Simulation summary

crystal; space group; system; theory; SCPH atomic volume at 300 K using a machine learning interatomic potential [Å^3/atom]; MLP-based SCPH phonon entropy Sph at 300 K [J/(mol K)]
Li2CuSi2; I41/amd; temperature: 300; PET-OMAD, anharmonic (SCPH), at 300 K, on a structure that the potential relaxed and DFT didn't; 13.86; 108.5
Rb3LaF6; R3; temperature: 300; PET-MAD, anharmonic (SCPH), at 300 K, on a structure that the potential relaxed and DFT didn't; 23.03; 390
tetragonal TiVAs (titanium vanadium arsenide); I4/mmm; temperature: 300; PET-MAD, anharmonic (SCPH), at 300 K, on a structure that the potential relaxed and DFT didn't; 14.97; 80.1
rhombohedral RbSbTe2; R-3m; temperature: 300; PET-OMAD, anharmonic (SCPH), at 300 K (on a structure that the potential relaxed and DFT didn't); 37.27; 204.8
tetragonal BeAl2SnAs4 (beryllium aluminum tin arsenide); I-4; temperature: 300; PET-MAD, anharmonic (SCPH), at 300 K, on a structure that the potential relaxed and DFT didn't; 22.80; 220.8
rhombohedral Ba4N2IF; R-3m; temperature: 300; PET-OMAD, anharmonic (SCPH), at 300 K (on a structure that the potential relaxed and DFT didn't); 26.97; 334.4
rhombohedral Ag2SrCaCl6 (silver strontium calcium chloride); R-3; temperature: 300; PET-OMAD, anharmonic (SCPH), at 300 K (on a structure that the potential relaxed and DFT didn't); 26.96; 425
hexagonal AgPr3Cu2Cl12 (silver praseodymium copper chloride); P-6; temperature: 300; PET-OMat, anharmonic (SCPH), at 300 K, on a structure that the potential relaxed and DFT didn't; 23.99; 691